{"compound": "Ag2Ga3Al6", "space_group": "R-3m", "method": "r2SCAN", "real part ε1 of the complex permittivity for 633 nm light": -52, "imaginary relative permittivity (2nk) at 633 nm": 25}
{"compound": "TiBe3", "space_group": "R-3m", "method": "r2SCAN", "real part ε1 of the complex permittivity for 633 nm light": 0.30, "imaginary relative permittivity (2nk) at 633 nm": 20}
{"compound": "nickel aluminum silicide (Ni4AlSi)", "space_group": "Pmc21", "method": "r2SCAN", "real part ε1 of the complex permittivity for 633 nm light": -6.2, "imaginary relative permittivity (2nk) at 633 nm": 17}
{"compound": "Ca-Mg-Ga compound CaMgGa2", "space_group": "P4/mmm", "method": "r2SCAN", "real part ε1 of the complex permittivity for 633 nm light": -18, "imaginary relative permittivity (2nk) at 633 nm": 12}
{"compound": "Ta-Mo-Ir compound Ta4MoIr5", "space_group": "P4/mmm", "method": "r2SCAN", "real part ε1 of the complex permittivity for 633 nm light": 12, "imaginary relative permittivity (2nk) at 633 nm": 19}
{"compound": "calcium aluminum silicide (CaAl3Si)", "space_group": "I4mm", "method": "r2SCAN", "real part ε1 of the complex permittivity for 633 nm light": 10, "imaginary relative permittivity (2nk) at 633 nm": 25}
{"compound": "La-Zn compound La6Zn5", "space_group": "Immm", "method": "r2SCAN", "real part ε1 of the complex permittivity for 633 nm light": -6.8, "imaginary relative permittivity (2nk) at 633 nm": 21}
{"compound": "Sc6AuC4", "space_group": "Cmcm", "method": "r2SCAN", "real part ε1 of the complex permittivity for 633 nm light": 4.7, "imaginary relative permittivity (2nk) at 633 nm": 15}
{"compound": "strontium palladium tin germanide (Sr3PdSn3Ge2)", "space_group": "P-62m", "method": "r2SCAN", "real part ε1 of the complex permittivity for 633 nm light": -4.1, "imaginary relative permittivity (2nk) at 633 nm": 18}
{"compound": "lanthanum platinum silicide (La4Pt3Si)", "space_group": "Pmm2", "method": "r2SCAN", "real part ε1 of the complex permittivity for 633 nm light": -0.64, "imaginary relative permittivity (2nk) at 633 nm": 15}
{"compound": "Ta-Ni-Cu compound TaNi2Cu", "space_group": "Pmmn", "method": "r2SCAN", "real part ε1 of the complex permittivity for 633 nm light": 9.8, "imaginary relative permittivity (2nk) at 633 nm": 26}
{"compound": "Gd-Au-In compound GdAuIn", "space_group": "P-62m", "method": "r2SCAN", "real part ε1 of the complex permittivity for 633 nm light": 0.56, "imaginary relative permittivity (2nk) at 633 nm": 24}
{"compound": "Eu4Sb2O", "space_group": "I4/mmm", "method": "r2SCAN+rVV10", "real part ε1 of the complex permittivity for 633 nm light": 7.5, "imaginary relative permittivity (2nk) at 633 nm": 4.8}
{"compound": "calcium cobalt germanide (CaCo4Ge6)", "space_group": "I-42m", "method": "r2SCAN", "real part ε1 of the complex permittivity for 633 nm light": 19, "imaginary relative permittivity (2nk) at 633 nm": 22}
{"compound": "palladium monoselenide", "space_group": "P63/mmc", "method": "r2SCAN", "real part ε1 of the complex permittivity for 633 nm light": -15, "imaginary relative permittivity (2nk) at 633 nm": 12}
{"compound": "La-Pd-Zn compound La3Pd4Zn7", "space_group": "C2/m", "method": "r2SCAN", "real part ε1 of the complex permittivity for 633 nm light": -10, "imaginary relative permittivity (2nk) at 633 nm": 18}